First-principles data

According to r²SCAN, KCdFCl2 (P21/m) has a unit-cell volume of 253.9 Å³ and a number of formula units Z of 2.
At the rVV10 level, GeBi2Sb2S7 (P3m1) shows a unit-cell volume (12 atoms) of 301.9 Å³.